DFT results

Sr2FeGeO6 (Fm-3m); r2SCAN+U; λ_dip (reflectance): 660 nm; R_min at the reflectivity dip: 6 %
tetragonal ScHf₂Si₂ (P4/mbm); DFT (r2SCAN); λ_dip (reflectance): 660 nm; R_min at the reflectivity dip: 47 %
Zr5Si3Sb (P63/mcm); DFT (r2SCAN); λ_dip (reflectance): 480 nm; R_min at the reflectivity dip: 44 %
tetragonal BiTh₂N₂ (I4/mmm); DFT (r2SCAN); λ_dip (reflectance): 680 nm; R_min at the reflectivity dip: 14 %
tetragonal Y₅PSe₄ (I4/mmm); DFT (r2SCAN); λ_dip (reflectance): 450 nm; R_min at the reflectivity dip: 14 %
Sc3MgPt2 (P4/mmm); DFT (r2SCAN); λ_dip (reflectance): 400 nm; R_min at the reflectivity dip: 27 %
RbZn2F6 (P-31m); DFT (r2SCAN); λ_dip (reflectance): 640 nm; R_min at the reflectivity dip: 11 %
orthorhombic YRhC₂ (Amm2); DFT (r2SCAN); λ_dip (reflectance): 420 nm; R_min at the reflectivity dip: 34 %
tetragonal ScZr₂Ru₅B₂ (P4/mbm); DFT (r2SCAN); λ_dip (reflectance): 660 nm; R_min at the reflectivity dip: 44 %
tetragonal SrMg₂Pt₂ (I4/mmm); DFT (r2SCAN); λ_dip (reflectance): 650 nm; R_min at the reflectivity dip: 45 %
tetragonal Sc₂MgRh₃ (P4/mmm); DFT (r2SCAN); λ_dip (reflectance): 410 nm; R_min at the reflectivity dip: 32 %
B2 TbMg; DFT (r2SCAN); λ_dip (reflectance): 490 nm; R_min at the reflectivity dip: 52 %
orthorhombic Zr₃NbRu₄ (Pmmm); DFT (r2SCAN); λ_dip (reflectance): 430 nm; R_min at the reflectivity dip: 52 %
tetragonal FeCo₈ (I4/mmm); DFT (r2SCAN); λ_dip (reflectance): 440 nm; R_min at the reflectivity dip: 54 %
tetragonal Sc₂Cu₃Ag (P4mm); DFT (r2SCAN); λ_dip (reflectance): 680 nm; R_min at the reflectivity dip: 44 %
cubic TiNiCu₂ (F4̄3m); DFT (r2SCAN); λ_dip (reflectance): 410 nm; R_min at the reflectivity dip: 49 %
tetragonal Sc₄Rh₅In (P4/mmm); DFT (r2SCAN); λ_dip (reflectance): 440 nm; R_min at the reflectivity dip: 31 %
hexagonal Sc₆PdSn₂ (P6̄2m); DFT (r2SCAN); λ_dip (reflectance): 620 nm; R_min at the reflectivity dip: 38 %
rhombohedral Sc₂NiZn₁₆ (R3m); DFT (r2SCAN); λ_dip (reflectance): 500 nm; R_min at the reflectivity dip: 53 %
Mo10Si5P (I422); DFT (r2SCAN); λ_dip (reflectance): 540 nm; R_min at the reflectivity dip: 53 %
hexagonal Ca₂LaAu₆ (P6/mmm); DFT (r2SCAN); λ_dip (reflectance): 400 nm; R_min at the reflectivity dip: 29 %
V6SnSi (Pm-3); DFT (r2SCAN); λ_dip (reflectance): 440 nm; R_min at the reflectivity dip: 55 %
orthorhombic Ti₂TaMo (Immm); DFT (r2SCAN); λ_dip (reflectance): 410 nm; R_min at the reflectivity dip: 49 %
Ru2HfSi (P4/mmm); DFT (r2SCAN); λ_dip (reflectance): 420 nm; R_min at the reflectivity dip: 43 %
Mg2Pd4InSn (R-3m); DFT (r2SCAN); λ_dip (reflectance): 480 nm; R_min at the reflectivity dip: 20 %
tetragonal CuAl₃ (P4₂/n); DFT (r2SCAN); λ_dip (reflectance): 610 nm; R_min at the reflectivity dip: 78 %
tetragonal La₂NiIr₃Al₄ (P4̄m2); DFT (r2SCAN); λ_dip (reflectance): 570 nm; R_min at the reflectivity dip: 49 %
SrAu2ZnSi (I-4m2); DFT (r2SCAN); λ_dip (reflectance): 650 nm; R_min at the reflectivity dip: 57 %
cubic ScMgPtAu (F4̄3m); DFT (r2SCAN); λ_dip (reflectance): 390 nm; R_min at the reflectivity dip: 31 %
tetragonal Sc₂ZrGa₂ (P4/mbm); DFT (r2SCAN); λ_dip (reflectance): 480 nm; R_min at the reflectivity dip: 39 %
tetragonal MgCrIn₅ (P4/mmm); DFT (r2SCAN); λ_dip (reflectance): 600 nm; R_min at the reflectivity dip: 72 %
Au4SnSb (F-43m); DFT (r2SCAN); λ_dip (reflectance): 620 nm; R_min at the reflectivity dip: 49 %